DFT results

crystal; functional; rigidity modulus [GPa]; modulus of elasticity [GPa]; negative ratio of transverse to axial strain; ρ [g/cm3]; modulus of hydrostatic compression [GPa]; universal anisotropy index A^U
skutterudite Os4P12Pr; DFT (r2SCAN); 121; 298; 0.23; 7.94; 187; 0.00